[OFR2] Zr6BSi2 in P-62m: cell volume (Z = 1) = 165.7 Å³, volume per atom = 18.42 Å³
[LAK] Li₂SnSe₃ in Imm2: cell volume = 315.2 Å³, number of formula units Z = 2